GGA-PBEsol gives La4Ga2Pb3Ge3 in C2, no. 5 a unit cell volume (Z = 2) of 637.7 Å³.

r²SCAN predicts that Nb6WIr in Amm2, no. 38 has a cell volume of 273.0 Å³, a number of formula units Z of 2 and a volume per atom of 17.06 Å³.

r²SCAN predicts that BST 50/50 in Fm-3m, no. 225 has a cell volume of 495.8 Å³, a number of atoms in the cell of 40 and a volume per atom of 12.39 Å³.

CHGNet 0.3.0 (machine-learned potential) gives ceric oxide in P42/mnm, no. 136 a unit-cell volume of 95.85 Å³ and a number of atoms in the cell of 6.

r²SCAN predicts that TaW4ZrN6 in P-6m2 has a conventional cell volume (Z = 1) of 127.9 Å³.

r2SCAN+rVV10 gives AuRuF7 in P21 a unit-cell volume (18 atoms) of 252.7 Å³ and a volume per atom of 14.04 Å³.

HISS predicts that AlYZn4 in P6/mmm, no. 191 has a volume of the unit cell of 106.2 Å³ and a number of formula units Z of 1.

r²SCAN predicts that HfTiCr2Ge2 in P-62m, no. 189 has a unit-cell volume of 283.7 Å³ and a number of formula units Z of 3.

r²SCAN predicts that BaSrInAsO6 in F-43m, no. 216 has a cell volume of 509.7 Å³ and a number of atoms in the cell of 40.

r2SCAN+rVV10 predicts that K2TlBr3 in Immm has a unit cell volume (Z = 2) of 424.0 Å³.

GGA-PBEsol gives MgCdSeTe in P3m1, no. 156 a volume of the conventional unit cell (4 atoms) of 122.1 Å³ and a volume per atom of 30.51 Å³.

r²SCAN predicts that Cs4Te3Se in Pm, no. 6 has a cell volume V (8 atoms) of 356.5 Å³.

GGA-PBE gives Ba3ZrTi2O9 in Amm2, no. 38 a volume of the unit cell of 426.8 Å³ and a number of formula units Z of 2.

r2SCAN+rVV10 predicts that SnPtTe4 in P-3m1, no. 164 has a unit cell volume (Z = 1) of 168.4 Å³.

r²SCAN predicts that BaCaPd4Si4 in Pmma has a volume of the unit cell of 764.8 Å³ and a number of formula units Z of 4.

r²SCAN gives Ti3B in Pmn21, no. 31 a cell volume V of 1118 Å³, a number of formula units Z of 20 and a volume per atom of 13.98 Å³.

GGA-PBEsol predicts that ErOCl in P4/nmm, no. 129 has a volume of the conventional unit cell of 96.28 Å³ and a number of formula units Z of 2.

r²SCAN gives Ni4Cu2Zn3 in C2/m a volume of the unit cell (18 atoms) of 205.9 Å³ and a volume per atom of 11.44 Å³.

SevenNet-0 (machine-learned potential) gives LaSc3S4 in Pm-3m, no. 221 a cell volume (8 atoms) of 161.0 Å³ and a volume per atom of 20.13 Å³.

r2SCAN+rVV10 gives Ag2MgSnSe4 in I-42m, no. 121 a unit cell volume of 431.5 Å³ and a number of atoms in the cell of 16.

SevenNet-0+D3(BJ) (machine-learned potential) predicts that ScIn3O6 in P-3m1, no. 164 has a unit-cell volume of 134.3 Å³ and a number of atoms in the cell of 10.

SCAN predicts that AlB2-type zirconium boride in P6/mmm, no. 191 has a volume of the unit cell (Z = 1) of 30.71 Å³.

GGA-PBEsol predicts that YScGa2O6 in R3, no. 146 has a volume of the conventional unit cell (hexagonal axes, Z = 3) of 337.0 Å³.

r²SCAN predicts that NaBaZn3As3 in P4/nmm, no. 129 has a conventional cell volume (16 atoms) of 351.5 Å³.

r²SCAN predicts that Ge3O4 in P42/mbc, no. 135 has a unit cell volume of 364.8 Å³ and a number of formula units Z of 4.

GGA-PBE gives Na3H(OH)2 in Ama2 a volume of the conventional unit cell (Z = 4) of 430.1 Å³.

r²SCAN predicts that IrCu3 in Pm-3m, no. 221 has a volume of the unit cell (Z = 1) of 48.92 Å³.

r2SCANh gives orthorhombic GeS2 in Fdd2 a unit cell volume of 1999 Å³ and a number of atoms in the cell of 72.

GGA-PBEsol gives YNbCN in P-6m2, no. 187 a cell volume (8 atoms) of 99.35 Å³.

r²SCAN predicts that Ti2WPt3 in P3m1, no. 156 (remark: doubtful) has a unit cell volume (Z = 1) of 94.19 Å³.

r²SCAN gives Cd2Y6Ga3Si in I4mm, no. 107 a cell volume of 566.2 Å³, a number of formula units Z of 2 and a volume per atom of 23.59 Å³.

r²SCAN predicts that Y2CoVN4 in Pc has a conventional cell volume (Z = 2) of 209.8 Å³.